First-principles data

| crystal | symmetry | functional | remark | highest zone-center phonon frequency [cm⁻¹] |
|---|---|---|---|---|
| Mg2 Mn1 O6 W1 | R3 | r²SCAN+U | without LO-TO splitting | 792 |